Crystal; Space group; System; Theory; Remark; Highest zone-center phonon frequency [cm-1]
Ca2YWO6; P21/c, monoclinic; -; r2SCAN+U; without LO-TO splitting; 785
Zr6PdBi2; P-62m, hexagonal; -; PBEsol; without LO-TO splitting; 206
CuZn2GaTe4; I-42m, tetragonal; -; Hartree-Fock; without LO-TO splitting; 206
CaNiVO(PO4)2; Pnma, orthorhombic; -; r2SCAN+U; without LO-TO splitting; 1217
Cs3AuSeS; R3c, rhombohedral; -; PBEsol; without LO-TO splitting; 336
1T-TaSe2; P-3m1, trigonal; uniaxially strained by -2% along [1-100]; rVV10; without LO-TO splitting; 254
FeN2; Pnnm, orthorhombic; -; SevenNet-l3i5 (machine-learned potential); without LO-TO splitting; 1298
Ca3CuN2O; P4/mmm, tetragonal; -; PBEsol; without LO-TO splitting; 687
Al2B3As3Sb2; Imm2; at 4 GPa; r2SCAN; without LO-TO splitting; 625
Li2VO2(PO4); Pna21, orthorhombic; -; r2SCAN; without LO-TO splitting; 1124
Na3TeO3F3; R3; at 3 GPa; HSE06; without LO-TO splitting; 825
K2NaTa3O9; P-3m1, trigonal; -; MACE-MPA-0 (machine-learned potential); without LO-TO splitting; 892
AgNCO; Cmcm; -0.8% biaxial strain in the (010) plane; r2SCAN+D3(BJ); without LO-TO splitting; 2186
Sn2Zn2S2TeSe; Pm, monoclinic; -; LDA; without LO-TO splitting; 268
MoCu3Te4; P-43m, cubic; -; PBEsol; without LO-TO splitting; 244
TiGeN2O; Cc, monoclinic; -; PBEsol; without LO-TO splitting; 875